Simulation summary

According to DFT-r2SCAN, Pr(SO$_4$)(OH) [P2$_1$/c] (T = 300 K) has a lattice thermal conductivity of 2.3 W/(m K), an isotopically pure lattice thermal conductivity of 2.3 W/(m K), a lattice thermal conductivity in 100 nm grains of 1.9 W/(m K), a lattice thermal diffusivity of 1.0 mm²/s and an isochoric heat capacity of 2.23 MJ/(m³ K).

According to DFT-r2SCAN, BaAl$_2$P$_2$ [P2$_1$/c] (T = 300 K) has a lattice thermal conductivity (a) of 3.0 W/(m K), a lattice thermal conductivity (b) of 3.2 W/(m K) and a lattice thermal conductivity (c) of 3.7 W/(m K).

At the DFT-r2SCAN level, ZnP$_2$S$_6$ [C2/c] (T = 600 K) shows a lattice thermal conductivity of 1.4 W/(m K), an isotopically pure lattice thermal conductivity of 1.4 W/(m K), a lattice thermal conductivity in 100 nm grains of 1.1 W/(m K), a lattice thermal diffusivity of 0.76 mm²/s, an isochoric heat capacity of 1.79 MJ/(m³ K) and a heat capacity weighted anharmonic linewidth percent of frequency of 5.6.

At the r2SCAN+rVV10 level, Sr$_2$MgSbAs [Cmc2$_1$] (T = 300 K) shows a lattice thermal conductivity of 2.8 W/(m K), an isotopically pure lattice thermal conductivity of 2.8 W/(m K), a lattice thermal conductivity in 100 nm grains of 1.9 W/(m K), a lattice thermal diffusivity of 2.2 mm²/s, an isochoric heat capacity of 1.27 MJ/(m³ K) and a heat capacity weighted anharmonic linewidth percent of frequency of 1.2.

According to DFT-r2SCAN, CF-type CaAl$_2$O$_4$ (T = 600 K) has a lattice thermal conductivity (a) of 5.3 W/(m K), a lattice thermal conductivity (b) of 10 W/(m K) and a lattice thermal conductivity (c) of 4.9 W/(m K).

At the DFT-r2SCAN level, SrCaTi2N4 [P4mm] (at 300 K) shows a lattice thermal conductivity of 4.8 W/(m K), an isotopically pure lattice thermal conductivity of 4.8 W/(m K), a lattice thermal conductivity in 100 nm grains of 4.1 W/(m K), a lattice thermal diffusivity of 2.1 mm²/s, an isochoric heat capacity of 2.27 MJ/(m³ K) and a heat capacity weighted anharmonic linewidth percent of frequency of 3.4.

At the r2SCAN+rVV10 level, ordered Hg$_{0.5}$Zn$_{0.5}$Te [R3m] (T = 300 K) shows a lattice thermal conductivity of 1.5 W/(m K), an isotopically pure lattice thermal conductivity of 1.5 W/(m K), a lattice thermal conductivity in 100 nm grains of 1.1 W/(m K), a lattice thermal diffusivity of 1.1 mm²/s, an isochoric heat capacity of 1.29 MJ/(m³ K) and a heat capacity weighted anharmonic linewidth percent of frequency of 5.2.

At the DFT-r2SCAN level, PbTi$_2$O$_5$ [Pmmn] (T = 300 K) shows a lattice thermal conductivity of 2.8 W/(m K), an isotopically pure lattice thermal conductivity of 2.8 W/(m K), a lattice thermal conductivity in 100 nm grains of 2.5 W/(m K), a lattice thermal diffusivity of 1.2 mm²/s, an isochoric heat capacity of 2.32 MJ/(m³ K) and a heat capacity weighted anharmonic linewidth percent of frequency of 3.9.

According to r2SCAN+rVV10, Ba$_2$GaAsO [P2$_1$/m] (T = 600 K) has a lattice thermal conductivity of 0.83 W/(m K), an isotopically pure lattice thermal conductivity of 0.83 W/(m K), a lattice thermal conductivity in 100 nm grains of 0.73 W/(m K), a lattice thermal diffusivity of 0.54 mm²/s, an isochoric heat capacity of 1.52 MJ/(m³ K) and a heat capacity weighted anharmonic linewidth percent of frequency of 6.4.

At the DFT-r2SCAN level, sillenite-type Bi$_{12}$GeO$_{20}$ (T = 300 K) shows a lattice thermal conductivity of 0.96 W/(m K), an isotopically pure lattice thermal conductivity of 0.96 W/(m K), a lattice thermal conductivity in 100 nm grains of 0.89 W/(m K), a lattice thermal diffusivity of 0.44 mm²/s, an isochoric heat capacity of 2.16 MJ/(m³ K) and a heat capacity weighted anharmonic linewidth percent of frequency of 5.8.

According to DFT-r2SCAN, Nd$_3$NiAlS$_7$ [P6$_3$] (T = 300 K) has a lattice thermal conductivity (a) of 1.4 W/(m K), a lattice thermal conductivity (b) of 1.4 W/(m K) and a lattice thermal conductivity (c) of 2.4 W/(m K).

At the r2SCAN+rVV10 level, Tl$_2$B$_2$Se$_7$ [C2/c] (T = 300 K) shows a lattice thermal conductivity (a) of 0.62 W/(m K), a lattice thermal conductivity (b) of 0.30 W/(m K) and a lattice thermal conductivity (c) of 0.51 W/(m K).